{"formula": "amorphous Si-Ca-O-N (cation ratio Si:Ca = 89:11, N/(N+O) = 0.27)", "xc": "r2SCAN+rVV10", "remark": "a learned potential made the glass", "harmonic vibrational heat capacity per unit mass at 100 K [J/(g K)]": 0.239, "harmonic vibrational heat capacity per unit mass at 150 K [J/(g K)]": 0.387, "harmonic vibrational heat capacity per unit mass at 200 K [J/(g K)]": 0.515, "harmonic vibrational heat capacity per unit mass at 250 K [J/(g K)]": 0.624, "harmonic vibrational heat capacity per unit mass at room temperature [J/(g K)]": 0.716, "harmonic vibrational heat capacity per unit mass at 400 K [J/(g K)]": 0.855}